Computed values

Compound  Symmetry  Method  log-log slope of magnetic moment versus volume  Bulk modulus B [GPa]
CaAg<sub>6</sub>F<sub>12</sub>  #1  r2SCAN meta-GGA  0.18  39.6
dicalcium ruthenate  #64  r2SCAN meta-GGA  0.04  157
BaLa4Cu4FeO13  P4/m  r²SCAN+U  0.17  143
Ba3SrIr2O9  C2/c  r2SCAN meta-GGA  0.46  103
Sc2MgZr2  P-3m1  r2SCAN meta-GGA  1.47  64.1
NiIr<sub>3</sub>  #166  r2SCAN meta-GGA  3.91  325
FeCo<sub>2</sub>Pt<sub>8</sub>  #12  r2SCAN meta-GGA  0.44  233
MnPt<sub>6</sub>Zn<sub>5</sub>  #65  r2SCAN meta-GGA  0.29  192
V<sub>4</sub>Ru<sub>5</sub>Cu  #123  r2SCAN meta-GGA  5.95  251
V<sub>4</sub>GaAl<sub>3</sub>  #12  r2SCAN meta-GGA  3.38  110
Co<sub>4</sub>ZnAl<sub>5</sub>  #123  r2SCAN meta-GGA  2.21  152
NiRhBO<sub>5</sub>  #2  r²SCAN+U  1.26  166